* MgGaAl [Pnma]: r²SCAN average atomic basin volume of magnesium from Bader analysis 6.9 Å3, average atomic basin volume of gallium from Bader analysis 34.3 Å3, average atomic basin volume of aluminum from Bader analysis 13.6 Å3